YSc5Pt6 [Cmmm] / r2SCAN meta-GGA / EFG tensor eigenvalue Vzz for Y: -0.29 ×10²¹ V/m² / Y-site field-gradient asymmetry parameter: 0.85
NiS3SrTi [P21/m, monoclinic] / r2SCAN meta-GGA / EFG tensor eigenvalue Vzz for Sr: 3.48 ×10²¹ V/m² / Sr-site field-gradient asymmetry parameter: 0.95 / Sr quadrupolar coupling constant CQ (absolute value): 25.7 MHz / highest ν_NQR(Sr): 3.94 MHz / EFG tensor eigenvalue Vzz for Ni: 1.71 ×10²¹ V/m² / Ni-site field-gradient asymmetry parameter: 0.77
Mg2Na3O6Ru [C2/m, monoclinic] / r2SCAN meta-GGA / EFG tensor eigenvalue Vzz for Mg: 0.63 ×10²¹ V/m² / Mg-site field-gradient asymmetry parameter: 0.01 / Mg quadrupolar coupling constant CQ (absolute value): 3.04 MHz / highest ν_NQR(Mg): 0.913 MHz / EFG tensor eigenvalue Vzz for Ru: 1.76 ×10²¹ V/m² / Ru-site field-gradient asymmetry parameter: 0.49
S3Y4Zn [I4/mmm, tetragonal] / r2SCAN meta-GGA / EFG tensor eigenvalue Vzz for Zn: 1.65 ×10²¹ V/m² / Zn-site field-gradient asymmetry parameter: 0.00 / Zn quadrupolar coupling constant CQ (absolute value): 4.86 MHz / highest ν_NQR(Zn): 1.46 MHz